{"formula": "chalcostibite CuSbS2", "sg": "Pnma", "xc": "r2SCAN+D4", "magnetic moment [μB per formula unit]": 0.00}
{"formula": "AsDyOZn", "sg": "R3̄m, No. 166", "xc": "r2SCANh", "remark": "4f moments left out", "magnetic moment [μB per formula unit]": 0.00}
{"formula": "HgTaF6", "sg": "P-1", "xc": "rev-vdW-DF2", "magnetic moment [μB per formula unit]": 0.00}
{"formula": "chalcopyrite zinc silicon arsenide", "xc": "r2SCAN+rVV10", "magnetic moment [μB per formula unit]": 0.00}
{"formula": "monazite-type lanthanum arsenate", "xc": "HSE", "magnetic moment [μB per formula unit]": 0.00}
{"formula": "P₄Sr₃Y₂", "sg": "Pnnm, No. 58", "xc": "r²SCAN", "magnetic moment [μB per formula unit]": 0.00}
{"formula": "MnCo2Pd", "sg": "P3m1", "xc": "PBEsol+SOC", "remark": "another spin order may be lower", "magnetic moment [μB per formula unit]": 7.11}
{"formula": "AlFeLa₂O₆", "sg": "Fm3̄m, No. 225", "xc": "r2SCAN+rVV10", "remark": "doubtful: the run may have ended in a false, metastable or unconverged electronic or spin state; another spin order may be lower", "magnetic moment [μB per formula unit]": 2.30}
{"formula": "CeMg₂Ni", "sg": "Cmcm, No. 63", "xc": "r²SCAN", "magnetic moment [μB per formula unit]": 0.0}
{"formula": "FeNi₃", "sg": "I4/mmm, No. 139", "xc": "GGA-PBE", "magnetic moment [μB per formula unit]": 4.60}
{"formula": "Mo₄NbTi", "sg": "P4/mmm, No. 123", "xc": "GGA-PBEsol", "magnetic moment [μB per formula unit]": 0.00}
{"formula": "Mn₂S₈TiV", "sg": "P1̄, No. 2", "xc": "rVV10", "remark": "doubtful; another spin order may be lower", "magnetic moment [μB per formula unit]": 4.87}